DFT results

F5K2Na2 (space group No. 12) / HSE06 / calculated band-gap energy: 2.6 eV
CePbRb2Se4 (space group No. 10) / HSE06 / calculated band-gap energy: 1.2 eV
BaLa4Mg2O10Sr (space group No. 97) / HISS / calculated band-gap energy: 5.8 eV
BrCl2Cu2HgI (space group No. 1), (001) biaxial strain, ε_∥ = +1.6%, ε_⊥ = 0 / HSE06 / calculated band-gap energy: 1.7 eV